{"compound": "AgBi2TeO8", "space_group": "C2/m, no. 12", "method": "DFT (r2SCAN)", "DOS at E_F with SOC [per eV per atom]": 0.28}
{"compound": "PdCu5Au4", "space_group": "P4/mmm, no. 123", "method": "DFT (r2SCAN)", "DOS at E_F with SOC [per eV per atom]": 0.28}
{"compound": "SrRu2Sn3", "space_group": "Cmcm, no. 63", "method": "DFT (r2SCAN)", "DOS at E_F with SOC [per eV per atom]": 0.55}
{"compound": "NbNiSb", "space_group": "Pnma, no. 62", "method": "DFT (r2SCAN)", "DOS at E_F with SOC [per eV per atom]": 0.11}
{"compound": "CsTl2HgBr6", "space_group": "Cm", "method": "r2SCAN+rVV10", "DOS at E_F with SOC [per eV per atom]": 0.17}
{"compound": "Ca2YSnN", "space_group": "P4/mmm", "method": "DFT (r2SCAN)", "DOS at E_F with SOC [per eV per atom]": 0.03}
{"compound": "TiPt5Al", "space_group": "P4/mmm, no. 123", "method": "DFT (r2SCAN)", "DOS at E_F with SOC [per eV per atom]": 0.36, "atomization energy per atom with SOC [eV atom⁻¹]": 5.71}
{"compound": "Hf2CuZn3", "space_group": "Pmm2", "method": "DFT (r2SCAN)", "DOS at E_F with SOC [per eV per atom]": 0.68, "atomization energy per atom with SOC [eV atom⁻¹]": 3.62}
{"compound": "Ni5Pt", "space_group": "P4/mmm, no. 123", "method": "DFT (r2SCAN)", "DOS at E_F with SOC [per eV per atom]": 1.31, "atomization energy per atom with SOC [eV atom⁻¹]": 4.66}
{"compound": "Nb5Te4", "space_group": "I4/m, no. 87", "method": "DFT (r2SCAN)", "DOS at E_F with SOC [per eV per atom]": 0.57}
{"compound": "Ba2Pt5Ge4", "space_group": "Cmce, no. 64", "method": "DFT (r2SCAN)", "DOS at E_F with SOC [per eV per atom]": 0.39}
{"compound": "Pd12PtIn3", "space_group": "P4/mmm, no. 123", "method": "DFT (r2SCAN)", "DOS at E_F with SOC [per eV per atom]": 0.90}
{"compound": "Hf4BCS2", "space_group": "P2/m, no. 10", "method": "DFT (r2SCAN)", "DOS at E_F with SOC [per eV per atom]": 0.29, "atomization energy per atom with SOC [eV atom⁻¹]": 6.82}
{"compound": "Ti4CoBi2", "space_group": "I4/mcm, no. 140", "method": "DFT (r2SCAN)", "DOS at E_F with SOC [per eV per atom]": 0.54}
{"compound": "V6W5Al", "space_group": "Cmmm, no. 65", "method": "DFT (r2SCAN)", "DOS at E_F with SOC [per eV per atom]": 0.91, "atomization energy per atom with SOC [eV atom⁻¹]": 5.88}
{"compound": "Cu2ZnSnTe3Se", "space_group": "Cm, no. 8", "method": "r2SCAN+rVV10", "DOS at E_F with SOC [per eV per atom]": 0.02}